TlLuTe2 [R-3m], valence-band holes by HSE06 + SOC => highest power factor over relaxation time (300 K) 1.7 ×10¹⁰ W/(m K² s), highest power factor over relaxation time (600 K) 4.8 ×10¹⁰ W/(m K² s), highest power factor over relaxation time (900 K) 8.6 ×10¹⁰ W/(m K² s)
tetragonal thallium indium diselenide, n-type conduction by r2SCAN + SOC (remark: The undoped crystal's own electrons and holes change the coefficient by 10 μV/K or more up to 10¹⁸ per cm³ at 900 K, and the second set's often at heavier doping and lower temperature too. Those values hang on the gap, and on giving electrons and holes the same relaxation time. r2SCAN usually makes a gap too narrow. HSE06 gives these bands a gap of 0.89 eV) => highest power factor over relaxation time (300 K) 3.5 ×10¹⁰ W/(m K² s), highest power factor over relaxation time (600 K) 12 ×10¹⁰ W/(m K² s), highest power factor over relaxation time (900 K) 23 ×10¹⁰ W/(m K² s)
calcium cyanamide (CaCN2) [R-3m], n-type conduction by HSE06 + SOC => highest power factor over relaxation time (300 K) 5.0 ×10¹⁰ W/(m K² s), highest power factor over relaxation time (600 K) 18 ×10¹⁰ W/(m K² s), highest power factor over relaxation time (900 K) 38 ×10¹⁰ W/(m K² s)
LaAgTiO4 [P4/nmm], valence-band holes by r2SCAN + SOC => highest power factor over relaxation time (300 K) 16 ×10¹⁰ W/(m K² s), highest power factor over relaxation time (600 K) 29 ×10¹⁰ W/(m K² s), highest power factor over relaxation time (900 K) 39 ×10¹⁰ W/(m K² s)
rubidium hexafluoronickelate(IV) (Rb2NiF6) [Fm-3m], valence-band holes by r2SCAN+U + SOC (remark: The holes are so heavy that they may hop rather than move in bands, which the calculation assumes) => highest power factor over relaxation time (300 K) 9.1 ×10¹⁰ W/(m K² s), highest power factor over relaxation time (600 K) 7.3 ×10¹⁰ W/(m K² s), highest power factor over relaxation time (900 K) 6.3 ×10¹⁰ W/(m K² s)
KMgSb [P4/nmm], electrons by r2SCAN + SOC => highest power factor over relaxation time (300 K) 13 ×10¹⁰ W/(m K² s), highest power factor over relaxation time (600 K) 47 ×10¹⁰ W/(m K² s), highest power factor over relaxation time (900 K) 88 ×10¹⁰ W/(m K² s)
CsGeTaS5 [P-1], valence-band holes by r2SCAN + SOC (remark: The undoped crystal's own electrons and holes change the coefficient by 10 μV/K or more up to 10¹⁸ per cm³ at 900 K, and the second set's often at heavier doping and lower temperature too. Those values hang on the gap, and on giving electrons and holes the same relaxation time. r2SCAN usually makes a gap too narrow. HSE06 gives these bands a gap of 1.70 eV) => highest power factor over relaxation time (300 K) 10 ×10¹⁰ W/(m K² s), highest power factor over relaxation time (600 K) 18 ×10¹⁰ W/(m K² s), highest power factor over relaxation time (900 K) 22 ×10¹⁰ W/(m K² s)
CuInSiTe4 [I-4], holes by HSE06 + SOC => highest power factor over relaxation time (300 K) 7.9 ×10¹⁰ W/(m K² s), highest power factor over relaxation time (600 K) 26 ×10¹⁰ W/(m K² s), highest power factor over relaxation time (900 K) 43 ×10¹⁰ W/(m K² s)
delafossite CuAlO2 [R-3m], electrons by HSE06 + SOC => highest power factor over relaxation time (with a coefficient of at least 100 microvolt per K, 300 K) 4.3 ×10¹⁰ W/(m K² s)
rock-salt MgS [Fm-3m], holes by r2SCAN + SOC => highest power factor over relaxation time (300 K) 23 ×10¹⁰ W/(m K² s), highest power factor over relaxation time (600 K) 64 ×10¹⁰ W/(m K² s), highest power factor over relaxation time (900 K) 100 ×10¹⁰ W/(m K² s)
ZnBe2S3 [Fdd2], n-type conduction by r2SCAN + SOC => highest power factor over relaxation time (300 K) 7.6 ×10¹⁰ W/(m K² s), highest power factor over relaxation time (600 K) 25 ×10¹⁰ W/(m K² s), highest power factor over relaxation time (900 K) 44 ×10¹⁰ W/(m K² s)
sodium lanthanum sulfate (NaLa(SO4)2) [P-1], n-type conduction by r2SCAN + SOC (remark: The electrons are so heavy that they may hop rather than move in bands, which the calculation assumes) => highest power factor over relaxation time (300 K) 0.33 ×10¹⁰ W/(m K² s), highest power factor over relaxation time (600 K) 0.21 ×10¹⁰ W/(m K² s), highest power factor over relaxation time (900 K) 0.16 ×10¹⁰ W/(m K² s)
In3AlSb4 [I-42m], holes by r2SCAN + SOC (remark: The undoped crystal's own electrons and holes change the coefficient by 10 μV/K or more up to 10¹⁸ per cm³ at 600 K and up to 10¹⁹ at 900 K, and the second set's often at heavier doping and lower temperature too. Those values, of which some even have their sign reversed, hang on the gap, and on giving electrons and holes the same relaxation time. r2SCAN usually makes a gap too narrow. HSE06 gives these bands a gap of 0.64 eV) => highest power factor over relaxation time (with a coefficient of at least 100 microvolt per K, 900 K) 29 ×10¹⁰ W/(m K² s)
VP2 [C2/m], electrons by r2SCAN + SOC (remark: The undoped crystal's own electrons and holes change the coefficient by 10 μV/K or more up to 10²⁰ per cm³ at 300 K, up to 10²¹ at 600 K and up to 10²¹ at 900 K, and the second set's often at heavier doping and lower temperature too. Those values hang on the overlap, and on giving electrons and holes the same relaxation time. r2SCAN can close a real gap. HSE06 gives these bands no gap) => highest power factor over relaxation time (300 K) 9.0 ×10¹⁰ W/(m K² s), highest power factor over relaxation time (600 K) 19 ×10¹⁰ W/(m K² s), highest power factor over relaxation time (900 K) 16 ×10¹⁰ W/(m K² s)
CaHI [P4/nmm], electrons by r2SCAN + SOC => highest power factor over relaxation time (with a coefficient of at least 100 microvolt per K, 300 K) 6.1 ×10¹⁰ W/(m K² s), highest power factor over relaxation time (with a coefficient of at least 100 microvolt per K, 600 K) 23 ×10¹⁰ W/(m K² s)
K3VO(CO3)(O2)2 [Cm], n-type conduction by r2SCAN + SOC (remark: The electrons are so heavy that they may hop rather than move in bands, which the calculation assumes) => highest power factor over relaxation time (300 K) 3.9 ×10¹⁰ W/(m K² s), highest power factor over relaxation time (600 K) 2.7 ×10¹⁰ W/(m K² s), highest power factor over relaxation time (900 K) 2.0 ×10¹⁰ W/(m K² s)